Calculated properties

When intermetallic BaSc4Zn5 [P4/mmm] is calculated with r²SCAN, the energy above hull is 55 meV/atom, the cohesive energy is 2.86 eV/atom, the states at Fermi level is 0.70 per eV per atom, the unenhanced Sommerfeld coefficient is 16.5 mJ/(mol K²) and the density is 5.19 g/cm³. When the silver gold antimonide Ag6AuSb [P-1] is calculated with r²SCAN, the energy above hull is 95 meV/atom, the cohesive energy is 2.84 eV/atom, the states at Fermi level is 0.22 per eV per atom, the unenhanced Sommerfeld coefficient is 4.16 mJ/(mol K²), the density is 10.62 g/cm³ and the formation energy with spin-orbit coupling is 0.067 eV/atom. When intermetallic LiCu2Ga4 [P4/mmm] is calculated with r2SCAN, harmonic, at constant volume, the harmonic heat capacity at 298 K by r2SCAN is 163.1 J/(mol K). When the nickel manganese sulfide Ni3MnS4 [P-43m] is calculated with r²SCAN, the energy above hull is 115 meV/atom, the cohesive energy is 4.15 eV/atom, the states at Fermi level is 0.43 per eV per atom, the unenhanced Sommerfeld coefficient is 8.16 mJ/(mol K²) and the density is 4.41 g/cm³. We ran r²SCAN on the scandium molybdenum carbide Sc3MoC4 [Immm] and found that its energy above hull is 80 meV/atom, its cohesive energy is 6.51 eV/atom, its states at Fermi level is 0.33 per eV per atom, its unenhanced Sommerfeld coefficient is 6.24 mJ/(mol K²) and its density is 4.85 g/cm³. We ran r²SCAN on intermetallic Mg6Ir2Pd [P-3m1] and found that its energy above hull is 24 meV/atom, its cohesive energy is 3.59 eV/atom, its states at Fermi level is 0.22 per eV per atom, its unenhanced Sommerfeld coefficient is 4.68 mJ/(mol K²), its density is 7.10 g/cm³ and its formation energy with spin-orbit coupling is -0.401 eV/atom. We ran r²SCAN on intermetallic Hf2Au3 [P4/nmm] and found that its energy above hull is 0.0 meV/atom, its cohesive energy is 5.20 eV/atom, its states at Fermi level is 0.29 per eV per atom, its unenhanced Sommerfeld coefficient is 3.40 mJ/(mol K²), its density is 16.82 g/cm³ and its formation energy with spin-orbit coupling is -0.636 eV/atom. When CuRuO3 [Im-3] is calculated with r2SCAN+U, the energy above hull is 89 meV/atom, the states at Fermi level is 0.26 per eV per atom, the unenhanced Sommerfeld coefficient is 3.00 mJ/(mol K²) and the density is 7.00 g/cm³.